{"compound": "Nb", "space_group": "I4/mmm", "system": "point defect Zr(Nb), +1.5% biaxial strain in the (001) plane, 1/32 doping", "method": "PBEsol", "substitution energy [eV]": 0.3}
{"compound": "chalcopyrite LiAlTe2", "method": "PBEsol", "C33 [GPa]": 40.63, "C44 [GPa]": 18.46, "frequency of the highest optical mode at Γ in the computed cell [1/cm]": 335.9, "polycrystalline Poisson's ratio ν (Hill average)": 0.319, "polycrystalline longitudinal sound velocity [km/s]": 3.374, "shear sound speed (polycrystalline) [km/s]": 1.740}
{"compound": "BN", "space_group": "P-6m2", "method": "HSE06", "calculated E_g [eV]": 0.0, "expt.": "BN (hexagonal, P63/mmc): band gap = 6.4 eV (approximate)"}
{"compound": "cubic perovskite KMgF3", "system": "P = 9 GPa", "method": "PBE", "conduction-band effective mass [m₀]": 0.52}